With DFT-r2SCAN, we obtain for Zn2SeS (P3m1) a rate of change of band-gap energy with temperature at 300 K of -0.52 meV/K, a zero-point renormalization of the band gap of -100 meV, a total bandgap shift (zero-point + thermal) at 300 K of -207 meV, a ΔEg (0 K → 300 K) of -107 meV and a mean optical dielectric constant of 5.80.

Calculations on alpha-Li7VN4 with DFT-r2SCAN yield a rate of change of band-gap energy with temperature at 300 K of -0.41 meV/K, a zero-point renormalization of the band gap of -405 meV, a total bandgap shift (zero-point + thermal) at 300 K of -463 meV, a ΔEg (0 K → 300 K) of -58 meV and a mean optical dielectric constant of 4.60.

With DFT-r2SCAN, we obtain for Y3CuGeSe7 (P63) a fixed-lattice el-ph contribution to dE_g/dT at 300 K of -0.62 meV/K, a fixed-lattice el-ph contribution to ΔEg(ZPR) of -102 meV and a vibrational correction to the static bandgap at 300 K without lattice expansion of -233 meV.

Calculations on cooperite (PtS) with DFT-r2SCAN yield a rate of change of band-gap energy with temperature at 300 K of -0.30 meV/K, a zero-point renormalization of the band gap of -50 meV, a total bandgap shift (zero-point + thermal) at 300 K of -115 meV, a ΔEg (0 K → 300 K) of -65 meV and a mean optical dielectric constant of 12.80.

With DFT-r2SCAN, we obtain for trigonal MgHgS2 (P3m1) a rate of change of band-gap energy with temperature at 300 K of -0.31 meV/K, a zero-point renormalization of the band gap of -108 meV, a total bandgap shift (zero-point + thermal) at 300 K of -162 meV, a ΔEg (0 K → 300 K) of -54 meV and a mean optical dielectric constant of 5.70.